With DFT-HSE06, we obtain for a (001) slab of Ni8InSn2 [Immm, no. 71] (10.9 Å film) a calculated VBM–CBM gap of 0.0 eV.
With r2SCAN+rVV10, we obtain for CsSm2Ag3Te5 [Cmcm, no. 63] an RMS atomic displacement (Cs, a axis, 298 K) of 0.143 angstrom, a r.m.s. amplitude of vibration of cesium parallel to the b axis at 298 K of 0.138 angstrom, a root-mean-square displacement of cesium along the c axis at 298 K of 0.134 angstrom, an RMS atomic displacement (Ag, a axis, 298 K) of 0.142 angstrom, a r.m.s. amplitude of vibration of silver parallel to the b axis at 298 K of 0.148 angstrom and a root-mean-square displacement of silver along the c axis at 298 K of 0.156 angstrom.
With DFT-r2SCAN, we obtain for TlYbS2 [R-3m, no. 166] an elastic modulus c11 of 91.1 GPa, an elastic modulus c12 of 24.8 GPa, an elastic modulus c13 of 31.3 GPa, an elastic modulus c33 of 79.6 GPa, an elastic modulus c44 of 25.8 GPa and an elastic modulus c14 of 9.2 GPa.
Calculations on Gd2MgRhO6 [P2_1/c, no. 14] with DFT-r2SCAN yield a principal EFG component Vzz at the Gd site of -13.0 ×10²¹ V/m², an EFG asymmetry parameter η at the Gd site of 0.24, a magnitude of the Gd quadrupole coupling constant of 401 MHz, a highest Gd NQR frequency of 202 MHz, a principal EFG component Vzz at the Mg site of 0.59 ×10²¹ V/m² and an EFG asymmetry parameter η at the Mg site of 0.28.
Calculations on K3SmU2S6 [C2/m, no. 12] with DFT-HSE06 (remark: 4f levels left out) yield a calculated smallest valence-to-conduction band separation at the same k-point of 0.74 eV.
With DFT-r2SCAN, we obtain for Mg2Cu2Ge [C2/c, no. 15] a copper 3d occupation number per atom of 9.8, an occupied Cu 3d band center relative to the Fermi level of -3.49 eV, a germanium 4s occupation number per atom of 1.7, an occupied Ge 4s band center relative to the Fermi level of -8.99 eV, a germanium 4p occupation number per atom of 4.0 and an occupied Ge 4p band center relative to the Fermi level of -3.38 eV.
Calculations on KCuCoCl5 [C2/c, no. 15] with r2SCAN+U+rVV10 yield a ΘCW of -29 K.
Calculations on Ba2TiSnO6 [P4/mmm, no. 123] with DFT-r2SCAN yield an average electron effective mass of 0.39 m0.
Calculations on LaHfNi2Ge2 [P-3m1, no. 164] with DFT-r2SCAN yield an out-of-plane (c-axis) ρλ product of 16.93 10⁻¹⁶ Ω m².
Calculations on C16H18O3 [P2_1, no. 4] with r2SCAN+rVV10 yield a formation energy relative to the convex hull of 176 meV per atom, an atomisation energy per atom of 4.89 eV/atom and a density of 1.34 g/cm³.
Calculations on a (11-20) slab of Mo2CrRuN4 [P3m1, no. 156] (7.0 Å film) with DFT-r2SCAN yield an average nearest-neighbor distance of 1.987 angstrom, a height difference between the highest and lowest nuclei in the film of 5.867 angstrom and a separation of the closest pair of atoms of 1.858 angstrom.
With DFT-r2SCAN, we obtain for Na2In2B2P4O16(OH)2 [P2_1/c, no. 14] an average electron effective mass of 0.60 m0.
Calculations on Rb2Nd(NO3)5·4H2O [Cc, no. 9] with DFT-r2SCAN yield a V/N of 12 A^3/atom.
Calculations on HfZrO [P3m1, no. 156] with DFT-r2SCAN yield a V/N of 16 A^3/atom.
Calculations on InWO4 [Cmmm, no. 65] (at 600 K) with r2SCAN+U yield a 50% quantile of the κL-weighted phonon frequency distribution for a 100 nm grain size of 112 cm^-1 and a 90% quantile of the κL-weighted phonon frequency distribution for a 100 nm grain size of 267 cm^-1.
Calculations on CaAg4Al8Si [P4mm, no. 99] with DFT-r2SCAN yield a small-sphere absorption in water over the 400–700 nm range of 11 μm²/μm³ and a small-sphere absorption in water over the 700–1350 nm range of 7.6 μm²/μm³.